Simulation summary

Q: What does r2SCAN+D3(BJ) give for triclinic AuAsSe4 (space group P-1, triclinic)?
A: The unit cell volume (Z = 2) is 350.0 Å³.

Q: What does DFT (r2SCAN) give for orthorhombic lead copper scandium sulfide PbCuScS3 (space group Cmcm, orthorhombic)?
A: The unit cell volume is 478.8 Å³ and the number of atoms in the cell is 24.